{"compound": "IrZn5", "space_group": "Cmmm", "method": "r2SCAN meta-GGA", "intensity reflection coefficient at 450 nm [%]": 53, "intensity reflection coefficient at 550 nm [%]": 55, "intensity reflection coefficient at 633 nm [%]": 59, "intensity reflection coefficient at 650 nm [%]": 60}
{"compound": "Sc3RuIn3Si2", "space_group": "No. 189", "method": "r2SCAN meta-GGA", "intensity reflection coefficient at 450 nm [%]": 51, "intensity reflection coefficient at 550 nm [%]": 51, "intensity reflection coefficient at 633 nm [%]": 46, "intensity reflection coefficient at 650 nm [%]": 46}
{"compound": "Y4InSe3", "space_group": "Cmmm", "method": "r²SCAN+rVV10", "intensity reflection coefficient at 450 nm [%]": 37, "intensity reflection coefficient at 550 nm [%]": 39, "intensity reflection coefficient at 633 nm [%]": 42, "intensity reflection coefficient at 650 nm [%]": 42}
{"compound": "HfNiSi2", "space_group": "Immm", "method": "r2SCAN meta-GGA", "intensity reflection coefficient at 450 nm [%]": 45, "intensity reflection coefficient at 550 nm [%]": 52, "intensity reflection coefficient at 633 nm [%]": 48, "intensity reflection coefficient at 650 nm [%]": 48}
{"compound": "LiCa2Pt4Si3", "space_group": "No. 115", "method": "r2SCAN meta-GGA", "intensity reflection coefficient at 450 nm [%]": 46, "intensity reflection coefficient at 550 nm [%]": 51, "intensity reflection coefficient at 633 nm [%]": 57, "intensity reflection coefficient at 650 nm [%]": 57}
{"compound": "Ag6F5", "space_group": "C2/m", "method": "r2SCAN meta-GGA", "intensity reflection coefficient at 450 nm [%]": 12, "intensity reflection coefficient at 550 nm [%]": 18, "intensity reflection coefficient at 633 nm [%]": 24, "intensity reflection coefficient at 650 nm [%]": 25}
{"compound": "SrLa3Se4", "space_group": "No. 65", "method": "r²SCAN+rVV10", "intensity reflection coefficient at 450 nm [%]": 7, "intensity reflection coefficient at 550 nm [%]": 23, "intensity reflection coefficient at 633 nm [%]": 20, "intensity reflection coefficient at 650 nm [%]": 20}
{"compound": "LaRhBi2", "space_group": "No. 15", "method": "r²SCAN+rVV10", "intensity reflection coefficient at 450 nm [%]": 48, "intensity reflection coefficient at 550 nm [%]": 49, "intensity reflection coefficient at 633 nm [%]": 50, "intensity reflection coefficient at 650 nm [%]": 50}
{"compound": "YAl3", "space_group": "No. 194", "method": "r2SCAN meta-GGA", "intensity reflection coefficient at 450 nm [%]": 61, "intensity reflection coefficient at 550 nm [%]": 61, "intensity reflection coefficient at 633 nm [%]": 60, "intensity reflection coefficient at 650 nm [%]": 60}
{"compound": "Mg5Pt4Cu", "space_group": "No. 123", "method": "r2SCAN meta-GGA", "intensity reflection coefficient at 450 nm [%]": 63, "intensity reflection coefficient at 550 nm [%]": 68, "intensity reflection coefficient at 633 nm [%]": 70, "intensity reflection coefficient at 650 nm [%]": 70}
{"compound": "Ta2CrB2", "space_group": "P4/mbm", "method": "r2SCAN meta-GGA", "intensity reflection coefficient at 450 nm [%]": 50, "intensity reflection coefficient at 550 nm [%]": 53, "intensity reflection coefficient at 633 nm [%]": 53, "intensity reflection coefficient at 650 nm [%]": 54}
{"compound": "Sc4AuC2S", "space_group": "No. 187", "method": "r2SCAN meta-GGA", "intensity reflection coefficient at 450 nm [%]": 49, "intensity reflection coefficient at 550 nm [%]": 50, "intensity reflection coefficient at 633 nm [%]": 46, "intensity reflection coefficient at 650 nm [%]": 45}
{"compound": "CaCoSi3", "space_group": "No. 107", "method": "r2SCAN meta-GGA", "intensity reflection coefficient at 450 nm [%]": 51, "intensity reflection coefficient at 550 nm [%]": 51, "intensity reflection coefficient at 633 nm [%]": 54, "intensity reflection coefficient at 650 nm [%]": 55}
{"compound": "CaLa3Pt3", "space_group": "No. 148", "method": "r2SCAN meta-GGA", "intensity reflection coefficient at 450 nm [%]": 37, "intensity reflection coefficient at 550 nm [%]": 35, "intensity reflection coefficient at 633 nm [%]": 48, "intensity reflection coefficient at 650 nm [%]": 49}
{"compound": "ScHfRhZn", "space_group": "No. 99", "method": "r2SCAN meta-GGA", "intensity reflection coefficient at 450 nm [%]": 47, "intensity reflection coefficient at 550 nm [%]": 51, "intensity reflection coefficient at 633 nm [%]": 54, "intensity reflection coefficient at 650 nm [%]": 54}
{"compound": "Y4GeAs2Se", "space_group": "P2/m", "method": "r2SCAN meta-GGA", "intensity reflection coefficient at 450 nm [%]": 34, "intensity reflection coefficient at 550 nm [%]": 35, "intensity reflection coefficient at 633 nm [%]": 34, "intensity reflection coefficient at 650 nm [%]": 34}
{"compound": "Sc2NiPd", "space_group": "P4/mmm", "method": "r2SCAN meta-GGA", "intensity reflection coefficient at 450 nm [%]": 32, "intensity reflection coefficient at 550 nm [%]": 39, "intensity reflection coefficient at 633 nm [%]": 45, "intensity reflection coefficient at 650 nm [%]": 47}
{"compound": "Zr3As2P", "space_group": "No. 164", "method": "r2SCAN meta-GGA", "intensity reflection coefficient at 450 nm [%]": 44, "intensity reflection coefficient at 550 nm [%]": 40, "intensity reflection coefficient at 633 nm [%]": 39, "intensity reflection coefficient at 650 nm [%]": 39}
{"compound": "Ag6Au5Sb", "space_group": "C2/m", "method": "r2SCAN meta-GGA", "intensity reflection coefficient at 450 nm [%]": 60, "intensity reflection coefficient at 550 nm [%]": 71, "intensity reflection coefficient at 633 nm [%]": 78, "intensity reflection coefficient at 650 nm [%]": 79}
{"compound": "Y6RhAl2", "space_group": "No. 189", "method": "r2SCAN meta-GGA", "intensity reflection coefficient at 450 nm [%]": 45, "intensity reflection coefficient at 550 nm [%]": 44, "intensity reflection coefficient at 633 nm [%]": 47, "intensity reflection coefficient at 650 nm [%]": 48}
{"compound": "La6RuIr2Cl3", "space_group": "C2/m", "method": "r²SCAN+rVV10", "intensity reflection coefficient at 450 nm [%]": 35, "intensity reflection coefficient at 550 nm [%]": 30, "intensity reflection coefficient at 633 nm [%]": 35, "intensity reflection coefficient at 650 nm [%]": 36}
{"compound": "Zr8Sn2Sb", "space_group": "No. 12", "method": "r2SCAN meta-GGA", "intensity reflection coefficient at 450 nm [%]": 51, "intensity reflection coefficient at 550 nm [%]": 53, "intensity reflection coefficient at 633 nm [%]": 56, "intensity reflection coefficient at 650 nm [%]": 57}
{"compound": "LaAg2Si2", "space_group": "No. 139", "method": "r2SCAN meta-GGA", "intensity reflection coefficient at 450 nm [%]": 48, "intensity reflection coefficient at 550 nm [%]": 46, "intensity reflection coefficient at 633 nm [%]": 43, "intensity reflection coefficient at 650 nm [%]": 42}
{"compound": "A15 Nb3Au", "method": "r2SCAN meta-GGA", "intensity reflection coefficient at 450 nm [%]": 64, "intensity reflection coefficient at 550 nm [%]": 64, "intensity reflection coefficient at 633 nm [%]": 65, "intensity reflection coefficient at 650 nm [%]": 65}